We ran r2SCAN on a neutral yttrium vacancy defect in cubic InAg2Y (Fm-3m, no. 225) (Y-rich limit) and found that its E_f is 1.70 eV. When orthorhombic HgEuCsTe3 (Cmcm, no. 63) is calculated with r2SCAN+rVV10, the electric field gradient (EFG) Vzz at cesium nuclei is 2.80 ×10²¹ V/m², the asymmetry parameter η of the Cs EFG tensor is 0.13, the magnitude of the Cs quadrupole coupling constant is 0.232 MHz, the highest Cs NQR frequency is 0.050 MHz and the asymmetry parameter η of the Eu EFG tensor is 0.91. We ran r2SCAN on RuSeS (Pmn21) and found that its electric field gradient (EFG) Vzz at ruthenium nuclei is 4.71 ×10²¹ V/m², its asymmetry parameter η of the Ru EFG tensor is 0.90, its magnitude of the Ru quadrupole coupling constant is 52.4 MHz, its highest Ru NQR frequency is 14.1 MHz, its electric field gradient (EFG) Vzz at selenium nuclei is 32.5 ×10²¹ V/m² and its asymmetry parameter η of the Se EFG tensor is 0.23. When Rb2Sb4S7 (P-1) is calculated with r2SCAN+rVV10, the shortest Sb–S bond length is 2.43 Å and the shortest Rb–S bond length is 3.21 Å.